DFT results

r²SCAN predicts that Cs3WO4F [I4/mcm] has a unit-cell volume (36 atoms) of 842.0 Å³.
GGA-PBE gives yttrium scandium aluminum nitride (YSc2AlN4) [I-4m2] a unit-cell volume (Z = 2) of 189.1 Å³.
LDA gives spinel MgIn2O4 [Fd-3m] a unit-cell volume of 709.6 Å³, a number of atoms in the cell of 56 and a volume per atom of 12.67 Å³.
r²SCAN gives Li3Ag2AuGa4Al2O12 [C2/m] a unit-cell volume (48 atoms) of 483.8 Å³ and a volume per atom of 10.08 Å³.
GGA-PBEsol predicts that yttrium scandium phosphide (Y5Sc3P8) [R-3m] has a unit-cell volume (hexagonal axes) of 985.9 Å³ and a number of formula units Z of 3.
r²SCAN predicts that Nb5B3C [Cmcm] has a unit-cell volume of 443.9 Å³ and a number of formula units Z of 4.
r²SCAN predicts that InB3N3Sb [Cm] has a unit-cell volume of 263.6 Å³ and a number of formula units Z of 2.
GGA-PBEsol gives SnZn3S2Se2 [Cmm2] a unit-cell volume of 361.4 Å³ and a number of atoms in the cell of 16.
HSE gives ScAgAu intermetallic [I4mm] a unit-cell volume of 111.1 Å³, a number of formula units Z of 2 and a volume per atom of 18.52 Å³.
PBE+U gives sodium lithium chromium fluoride (Na2LiCrF6) [Fm-3m] a unit-cell volume of 482.0 Å³ and a number of atoms in the cell of 40.
rev-vdW-DF2 gives Nb2Si3C3Sn2 [P3m1] a unit-cell volume of 154.5 Å³ and a number of formula units Z of 1.
GGA-PBEsol predicts that Hf3Fe intermetallic [Cmcm] has a unit-cell volume (16 atoms) of 298.8 Å³ and a volume per atom of 18.68 Å³.
HSE predicts that zinc cadmium telluride (Zn2CdTe3) [Cmc2_1] has a unit-cell volume of 743.6 Å³, a number of atoms in the cell of 24 and a volume per atom of 30.98 Å³.
PBEsol+U gives copper silver bismuth oxide (CuAgBi2O4) [C2/m] a unit-cell volume of 274.1 Å³, a number of formula units Z of 2 and a volume per atom of 17.13 Å³.
MACE-MPA-0+D3(BJ) (machine-learned potential) predicts that LiO2Br [Cmcm] has a unit-cell volume (16 atoms) of 233.7 Å³ and a volume per atom of 14.61 Å³.
r²SCAN predicts that Mn3P [I-4] has a unit-cell volume (32 atoms) of 419.5 Å³.